Computed values

Calculations on Rb3U2NpO9 (space group P-3m1) with r2SCAN+U yield a cell volume per atom of 16.2 Å^3/atom.
Calculations on TaW4Cr4 (space group No. 139) ((001) biaxial strain, ε = +2%) with MACE-MPA-0 (machine-learned potential) yield a cell volume per atom of 14.7 Å^3/atom.